Computed values

Compound, Symmetry, Theory, Result
Ti4Co3IrSb4, P-43m, DFT-r2SCAN, unit cell volume (Z = 1) 209.0 Å³
NbLiN₂, "R3̄m, #166", MACE-MPA-0 (machine-learned potential), "unit cell volume (hexagonal axes, Z = 3) 128.4 Å³; volume per atom 10.70 Å³"
Zn₂MgSe₃, "Imm2, #44", DFT-PBEsol, unit cell volume 283.8 Å³; number of atoms in the cell 12; volume per atom 23.65 Å³
Mo₅Ti, "P3̄m1, #164", DFT-PBEsol, unit cell volume (Z = 1) 91.53 Å³; volume per atom 15.26 Å³
V₂Ti₄CN, "P3̄m1, #164", DFT-PBEsol, unit cell volume 101.4 Å³; number of atoms in the cell 8; volume per atom 12.67 Å³
LiIn(TeO3)2, P3, DFT-r2SCAN, unit cell volume 155.7 Å³; number of atoms in the cell 10; volume per atom 15.57 Å³
CoRuMn₂, "Pmmm, #47", DFT (LDA), unit cell volume 44.90 Å³; number of atoms in the cell 4
fluorite-type lutetium dihydride, -, MACE-MPA-0 (machine-learned potential), unit cell volume 125.7 Å³; number of formula units Z 4